Simulation summary

PBEsol predicts that YCo2Si2 in Fmmm (on the lattice of UCo2Si2) has a nearest-neighbor distance averaged over all atoms of 2.383 Å and an avg. NN distance at the Y site (16 neighbors) of 3.010 Å.
r2SCAN predicts that HfTiZr₄Si₄ in P4/m (+2% biaxial strain in the (001) plane, other dimensions held) has a nearest-neighbor distance averaged over all atoms of 2.664 Å, a min. Ti–1NN distance of 2.796 Å and a maximum first-shell bond length around titanium of 2.796 Å.
PBEsol gives CdZn5SSe5 in Cm (+1.2% shear strain between [001] and [010]) a nearest-neighbor distance averaged over all atoms of 2.414 Å, a min. S–1NN distance of 2.317 Å and a maximum first-shell bond length around sulfur of 2.367 Å.
r2SCAN gives SrLaAgIn(1 1 0) surface in F-43m (11.0 Å film) a nearest-neighbor distance averaged over all atoms of 3.194 Å, a height difference between the highest and lowest nuclei in the film of 9.070 Å and a smallest interatomic separation of 3.132 Å.
HSE06 gives the (001) surface of LiAlSi2O6 in C2/c (7.4 Å film) a nearest-neighbor distance averaged over all atoms of 1.656 Å, a height difference between the highest and lowest nuclei in the film of 6.864 Å and a smallest interatomic separation of 1.545 Å.
HSE06 gives Sr₆S₅Se(0 1 0) surface in C2/m (12.7 Å film) a nearest-neighbor distance averaged over all atoms of 2.931 Å, a height difference between the highest and lowest nuclei in the film of 10.64 Å and a smallest interatomic separation of 2.885 Å.
r2SCAN gives the (100) surface of YTi2Co2 in I4/mmm (4.1 Å film) a nearest-neighbor distance averaged over all atoms of 2.264 Å, a height difference between the highest and lowest nuclei in the film of 3.025 Å and a smallest interatomic separation of 2.112 Å.
r2SCAN gives Ni₃Au₂CuSn₆(10-10) surface in P-31m (6.1 Å film) a nearest-neighbor distance averaged over all atoms of 2.568 Å, a height difference between the highest and lowest nuclei in the film of 3.889 Å and a smallest interatomic separation of 2.506 Å.
r2SCAN gives Hf₂InB₂ in Cmmm (on the lattice of Ti2InB2) a nearest-neighbor distance averaged over all atoms of 2.179 Å and an avg. NN distance at the Hf site (6 neighbors) of 2.395 Å.
HSE06 gives the (010) surface of Pb5S2Se3 in Immm (12.1 Å film) a nearest-neighbor distance averaged over all atoms of 2.787 Å, a height difference between the highest and lowest nuclei in the film of 9.306 Å and a smallest interatomic separation of 2.695 Å.
r2SCAN predicts that ZrNi₆Al in P4/mmm (+3% biaxial strain in the (110) plane, other dimensions held) has a nearest-neighbor distance averaged over all atoms of 2.541 Å, a min. Ni–1NN distance of 2.524 Å and a maximum first-shell bond length around nickel of 2.684 Å.
HSE06 gives LuAuTe₂ in R-3m (on the lattice of ScAuTe2) a nearest-neighbor distance averaged over all atoms of 2.628 Å and an avg. NN distance at the Lu site (6 neighbors) of 2.956 Å.
PBEsol gives TbGa₂(11-20) surface in P6/mmm (8.4 Å film) a nearest-neighbor distance averaged over all atoms of 2.693 Å, a height difference between the highest and lowest nuclei in the film of 6.728 Å and a smallest interatomic separation of 2.463 Å.
r2SCAN predicts that IrRh(1 1 0) surface in Pmmn (8.8 Å film) has a nearest-neighbor distance averaged over all atoms of 2.658 Å, a height difference between the highest and lowest nuclei in the film of 6.568 Å and a smallest interatomic separation of 2.642 Å.
r2SCAN predicts that FeCo₂AlC in P4/mmm (+2% biaxial strain in the (100) plane, other dimensions held) has a nearest-neighbor distance averaged over all atoms of 2.050 Å, a min. Co–1NN distance of 1.880 Å and a maximum first-shell bond length around cobalt of 1.917 Å.
HSE06+D3 gives hexagonal HgO (+2.4% uniaxial strain along [0001], other dimensions held) (remark: doubtful: two programs disagree under rVV10) a nearest-neighbor distance averaged over all atoms of 2.028 Å, a min. O–1NN distance of 2.028 Å and a maximum first-shell bond length around oxygen of 2.028 Å.
HSE06 gives Ca2Cd3Se4Te in Cm (+2.25% uniaxial strain along [100], other dimensions held) a nearest-neighbor distance averaged over all atoms of 2.833 Å, a min. Cd–1NN distance of 2.738 Å and a maximum first-shell bond length around cadmium of 3.143 Å.
r2SCAN gives Sr₃Sc₂O₆ in I4/mmm (+2.4% biaxial strain in the (001) plane, other dimensions held) a nearest-neighbor distance averaged over all atoms of 2.157 Å, a min. Sr–1NN distance of 2.427 Å and a maximum first-shell bond length around strontium of 2.673 Å.
r2SCAN predicts that Y₆P₃TeS₂ in C2/m (+2.25% shear strain between [100] and [010]) has a nearest-neighbor distance averaged over all atoms of 2.770 Å, a min. P–1NN distance of 2.705 Å and a maximum first-shell bond length around phosphorus of 2.846 Å.
r2SCAN predicts that Pt₅Cu₆Zn(0 0 1) surface in Immm (5.7 Å film) has a nearest-neighbor distance averaged over all atoms of 2.584 Å, a height difference between the highest and lowest nuclei in the film of 3.745 Å and a smallest interatomic separation of 2.562 Å.
HSE06 gives Sc₃Ga₂Al₂N₇ in R-3m (on the lattice of Sc3In2Al2N7) a nearest-neighbor distance averaged over all atoms of 2.195 Å and an avg. NN distance at the Ga site (6 neighbors) of 2.198 Å.
r2SCAN predicts that Mg2Hg2SSeTe2 in Cmm2 (on the lattice of Cd2Hg2SSeTe2) has a nearest-neighbor distance averaged over all atoms of 2.647 Å and an avg. NN distance at the Mg site (4 neighbors) of 2.694 Å.
r2SCAN predicts that Sn2GeSi in P-4m2 (-1.5% biaxial strain in the (001) plane, other dimensions held) has a nearest-neighbor distance averaged over all atoms of 2.594 Å, a min. Sn–1NN distance of 2.586 Å and a maximum first-shell bond length around tin of 2.617 Å.
PBEsol predicts that the (10-10) surface of SrZn2 in P63/mmc (15.0 Å film) has a nearest-neighbor distance averaged over all atoms of 2.822 Å, a height difference between the highest and lowest nuclei in the film of 13.61 Å and a smallest interatomic separation of 2.588 Å.